Formula	Space group	Theory	Result
Ca₅Au₂Sn	I4/mcm	r²SCAN	occupation n_5d per Au atom 9.8; occupied Au 5d band center relative to the Fermi level -4.87 eV; occupation n_5s per Sn atom 1.8; occupied Sn 5s band center relative to the Fermi level -7.09 eV; occupation n_5p per Sn atom 4.4; occupied Sn 5p band center relative to the Fermi level -1.66 eV
UCrGa2	P21/m	r²SCAN	occupation n_4s per Ga atom 0.9; occupied Ga 4s band center relative to the Fermi level -7.14 eV; occupation n_4p per Ga atom 2.0; occupied Ga 4p band center relative to the Fermi level -3.24 eV
La₂InAl	Imm2	r²SCAN	occupation n_5p per In atom 2.1; occupied In 5p band center relative to the Fermi level -1.74 eV; occupation n_3p per Al atom 2.0; occupied Al 3p band center relative to the Fermi level -1.64 eV
CaHf₂N₃	Immm	r²SCAN	occupation n_5d per Hf atom 2.3; occupied Hf 5d band center relative to the Fermi level -4.56 eV; occupation n_2p per N atom 4.2; occupied N 2p band center relative to the Fermi level -4.58 eV
Sr₂Au₄Ge₃Bi	P4̄m2	r²SCAN	occupation n_6s per Bi atom 1.9; occupied Bi 6s band center relative to the Fermi level -11.08 eV; occupation n_6p per Bi atom 3.5; occupied Bi 6p band center relative to the Fermi level -3.33 eV
Ag₃NpI₈	R3̄m	r2SCAN+rVV10	occupation n_4d per Ag atom 9.8; occupied Ag 4d band center relative to the Fermi level -3.18 eV; occupation n_6d per Np atom 2.3; occupation n_5f per Np atom 4.0; occupied Np 5f band center relative to the Fermi level -1.35 eV; occupation n_5p per I atom 5.2
ZnRh5S8	F-43m	r²SCAN	occupation n_3d per Zn atom 10; Zn 3d-band center vs. VBM (occupied states) -7.23 eV; occupation n_4d per Rh atom 7.8; Rh 4d-band center vs. VBM (occupied states) -2.82 eV; occupation n_3p per S atom 4.5; S 3p-band center vs. VBM (occupied states) -4.08 eV
TiCu₉	C2/m	r²SCAN	occupation n_3d per Ti atom 3.1; occupied Ti 3d band center relative to the Fermi level -2.29 eV; occupation n_3d per Cu atom 9.8; occupied Cu 3d band center relative to the Fermi level -3.18 eV
Sc₅Sb	P6̄2m	r²SCAN	occupation n_3d per Sc atom 1.9; occupied Sc 3d band center relative to the Fermi level -0.93 eV; occupation n_5s per Sb atom 1.6; occupied Sb 5s band center relative to the Fermi level -10.03 eV; occupation n_5p per Sb atom 3.9; occupied Sb 5p band center relative to the Fermi level -3.52 eV
infinite-layer LaNiO₂	-	r2SCAN+U	occupation n_2p per O atom 4.9; occupied O 2p band center relative to the Fermi level -4.79 eV
Co₅InGa₄	P4/mmm	r²SCAN	occupation n_4s per Ga atom 1.1; occupied Ga 4s band center relative to the Fermi level -7.78 eV; occupation n_4p per Ga atom 2.4; occupied Ga 4p band center relative to the Fermi level -4.62 eV
NbCoRhPd	Pmmm	r²SCAN	occupation n_4d per Nb atom 4.1; occupied Nb 4d band center relative to the Fermi level -3.26 eV; occupation n_3d per Co atom 7.7; occupied Co 3d band center relative to the Fermi level -2.19 eV; occupation n_4d per Rh atom 8.3; occupied Rh 4d band center relative to the Fermi level -3.17 eV